DFT results

* digallium pentatelluride (space group I4/m, no. 87), uniaxial strain ∥ [001]: +2.4%, transverse dimensions constant: DFT-r2SCAN lowest optical-branch frequency at the BZ center (negative for an imaginary mode) 64.80 cm-1, average electronic part of the relative permittivity 11.80, long-wavelength refractive index n∞ averaged over polarisation directions 3.436
* SiSn (space group P63mc): DFT-HSE06 lowest optical-branch frequency at the BZ center (negative for an imaginary mode) 30.92 cm-1
* ordered Hf0.5Ti0.5NiSi (space group R3m, no. 160): MACE-MPA-0+D3(BJ) (machine-learned potential) lowest optical-branch frequency at the BZ center (negative for an imaginary mode) 122.6 cm-1
* PtSiGe (space group Pmn21, no. 31): DFT-PBEsol lowest optical-branch frequency at the BZ center (negative for an imaginary mode) 76.78 cm-1
* NbIrTiAl (space group F-43m): DFT-PBEsol (remark: not the ground state) lowest optical-branch frequency at the BZ center (negative for an imaginary mode) 145.0 cm-1
* Rb2NaGaI4 (space group P2/m): PET-OMat-S (machine-learned potential) lowest optical-branch frequency at the BZ center (negative for an imaginary mode) 27.04 cm-1
* MgPb3Sn2Te6 (space group C2/m): DFT-PBEsol lowest optical-branch frequency at the BZ center (negative for an imaginary mode) 28.81 cm-1
* PtIr2Cu3 (space group P-6m2, no. 187), under biaxial strain of +1.5% in the (0001) plane: DFT-r2SCAN lowest optical-branch frequency at the BZ center (negative for an imaginary mode) 42.44 cm-1
* Ba2HfS2Se2 (space group I4/mmm), +1.2% biaxial strain in the (001) plane: DFT-r2SCAN lowest optical-branch frequency at the BZ center (negative for an imaginary mode) 57.32 cm-1
* Ca2ZnNi2 (space group Immm), -0.8% biaxial strain in the (100) plane: DFT-PBEsol lowest optical-branch frequency at the BZ center (negative for an imaginary mode) 124.6 cm-1
* AcHgO6I (space group P312, no. 149), under biaxial strain of +3% in the (10-10) plane: DFT-PBEsol lowest optical-branch frequency at the BZ center (negative for an imaginary mode) 22.40 cm-1, average electronic part of the relative permittivity 4.243, long-wavelength refractive index n∞ averaged over polarisation directions 2.060
* CoBi2O6 (space group P-31m, no. 162), [0001] axis strained uniaxially by +0.8%: SevenNet-l3i5 (machine-learned potential) lowest optical-branch frequency at the BZ center (negative for an imaginary mode) 39.43 cm-1
* Zr4AgGa (space group I422, no. 97): DFT-r2SCAN lowest optical-branch frequency at the BZ center (negative for an imaginary mode) 100.8 cm-1
* Ni2RhAl (space group P4/mmm, no. 123), in the Pt2RhAl lattice: DFT-PBEsol lowest optical-branch frequency at the BZ center (negative for an imaginary mode) 120.0 cm-1
* Mg2SiTe4 (space group I-42m): PET-MAD-S 1.6+D3(BJ) (machine-learned potential) lowest optical-branch frequency at the BZ center (negative for an imaginary mode) 45.24 cm-1
* SrAg2GaGe (space group I4mm): MACE-MPA-0 (machine-learned potential) lowest optical-branch frequency at the BZ center (negative for an imaginary mode) 53.00 cm-1